First-principles data

Calculations on hexagonal PPdPr [P63/mmc] with r2SCAN with spin–orbit coupling (remark: The undoped crystal's own electrons and holes change the coefficient by 10 μV/K or more up to 10²¹ per cm³ at 300 K, up to 10²¹ at 600 K and up to 10²¹ at 900 K, and the second set's often at heavier doping and lower temperature too. Those values, of which some even have their sign reversed, hang on the overlap, and on giving electrons and holes the same relaxation time. r2SCAN can close a real gap. In the DFT code and without spin-orbit coupling, HSE06 gives these bands no gap) yield a thermopower of the undoped material at room temperature assuming DOS-proportional scattering of 25 μV K⁻¹, a thermopower of the undoped material at 600 K assuming DOS-proportional scattering of 41 μV K⁻¹ and a thermopower of the undoped material at 900 K assuming DOS-proportional scattering of 50 μV K⁻¹.
With r2SCAN, we obtain for Ca5Pt3 [P63/mcm] a width of the energy range where the principal components of Re ε differ in sign of 0.00 eV and an average interband ε₂ between 800 and 2500 nm of 33.
With r2SCAN with HSE06 band edges, we obtain for Si_{V} in monoclinic O9Te2V2 [P21/c] (crystallographic site 4e, x/a = 0.29, y/b = 0.54, z/c = 0.26) a zero-phonon energy for electron capture at a centre of charge 0 of 2.01 eV, a relaxation energy for electron capture in charge state 0 of 1.09 eV, an avg. phonon energy (e⁻ capture at q = 0) of 52 meV, a peak photon energy emitted if electron capture by the 0 charge state is radiative of 0.92 eV and a luminescence band width at room temperature for capture of an electron by the defect with charge 0 of 0.64 eV.
With r2SCAN with HSE06 band edges, we obtain for Tb_{Y} in cubic O4SrY2 [Fd-3m] (under the most favorable growth conditions for the defect) a defect formation energy at mid-gap of 0.08 eV.
With PBEsol, we obtain for Nd2BiO2 [I4/mmm] a volume per atom of 21.0 Å3/atom.
With r2SCAN+rVV10, we obtain for monoclinic Cl4Cs2F2Tc [C2/m] a hole effective mass along the a axis of 4.4 m_0 and a m*_h,b of 12 m_0.
Calculations on rhombohedral B6Ba2O12Pb [R-3c] with r2SCAN yield a Ba-projected mean phonon frequency of 95 cm⁻¹, a Pb-projected mean phonon frequency of 80 cm⁻¹, a B-projected mean phonon frequency of 905 cm⁻¹ and an O-projected mean phonon frequency of 503 cm⁻¹.
Calculations on tetragonal Cd2CsF7Na2 [I4/mmm] with r2SCAN yield an average electron effective mass of 0.50 m_0.
With LDA, we obtain for L12 AgPt3 [Pm-3m] a wavenumber of the lowest-lying optical phonon at the Brillouin zone centre (negative if imaginary) of 124.5 cm⁻¹.
With r2SCAN, we obtain for Zr2Rh4Ir2B [I4/mmm] a nearest-neighbour Ir–B distance of 2.06 Å, a nearest-neighbour Rh–B distance of 2.07 Å and a nearest-neighbour Zr–Rh distance of 2.84 Å.
Calculations on Mn2Fe2Pd3 [Imm2] (+6.75% shear strain between [100] and [010]) with PBEsol (remark: doubtful) yield a mean distance to the closest neighbouring atom of 2.472 Å, a shortest Mn–X distance (X in the first shell) of 2.370 Å and a longest Mn bond length in the first coordination shell of 2.979 Å.
Calculations on a (10-10) slab of hexagonal C4Mn3Mo9 [P63/mmc] with r2SCAN yield an E_surf of 2.39 J m-2.